DFT results

- HfMo3O8 [P63mc]: r2SCAN unit-cell volume (24 atoms) 288.7 Å³
- LiAlH<sub>4</sub> [I4<sub>1</sub>/a, tetragonal]: r2SCAN unit-cell volume (24 atoms) 214.1 Å³